V-W-Mo compound VWMo (space group Amm2, no. 38)
functional: r2SCAN meta-GGA
nearest neighbours (V–Mo): 2.67 Å
nearest neighbours (W–Mo): 2.67 Å
nearest neighbours (V–V): 2.68 Å